Calculations on TiPdAs (space group P-62m) with WC yield a magnetic moment of 0.41 μB/formula unit.
With DFT-r2SCAN, we obtain for FeNiB (space group #46) a net moment m per formula unit of 2.78 Bohr magnetons.
With DFT-r2SCAN, we obtain for Fe2RhB (space group #63) (remark: the magnetic order is undecided) a net magnetic moment of 0.00 μB per formula unit.
Calculations on CoZnSn (space group Cmcm) with DFT-r2SCAN yield a net moment of 0.00 μB/formula unit.
Calculations on RhCo3Ag (space group #160) with vdW-DF-cx (remark: another spin order may be lower) yield a total spin moment per formula unit of 5.65 μB.
Calculations on Hf5MnSn3 (space group #193) with DFT-r2SCAN (remark: the magnetic order is undecided) yield a net magnetic moment of 0.00 μB per formula unit.
Calculations on orthoferrite samarium ferrite (space group #62) with r2SCAN+U (remark: 4f moments left out) yield a net moment per formula unit of 0.00 μB.
With DFT-r2SCAN, we obtain for MnSb2 (manganese diantimonide) (space group #140) a total magnetic moment of 0.00 μB/formula unit.
With optB88-vdW, we obtain for Co2P2O7 (dicobalt diphosphate) (space group #14) (remark: other calculations of this phase find no net moment) a total magnetic moment of 6.00 μB per formula unit.
Calculations on Rb2CaCdF6 (space group #124) with DFT-r2SCAN yield a magnetic moment per formula unit of 0.00 μB.
Calculations on GaAlN2 (space group #160) with HSE06+D3 yield a net moment m per formula unit of 0.00 Bohr magnetons.
Calculations on Ba2NiN2 (space group #139) with DFT-r2SCAN yield a magnetic moment of 0.00 μB/formula unit.